1. Ru2WAl (space group #225): r²SCAN magnetisation 0.11 T, spin polarisation at Fermi level 70 %
2. Eu(NH3)2(BH4)2 (space group #60): r2SCAN+rVV10 magnetisation 0.49 T
3. Ni4PdCu3 (space group #13): r²SCAN magnetisation 0.35 T, spin polarisation at Fermi level -65 %
4. Li4Mn3Cr(PO4)4 (space group #6): r2SCAN+U magnetisation 0.039 T
5. GdMo16O44 (space group P1): r2SCAN+U magnetisation 0.098 T
6. Rb3Ca2CuCl9 (space group C2/m): r2SCAN+rVV10 magnetisation 0.028 T
7. FeF2 (space group C2/m): r2SCAN+U magnetisation 0.41 T; vs lab value: FeF2 (amorphous): saturation moment per atom 1.3 μB (film, approximate; saturated at high field, below 21 K, magnetization)
8. NaCaCoF6 (space group #5): r2SCAN+U magnetisation 0.13 T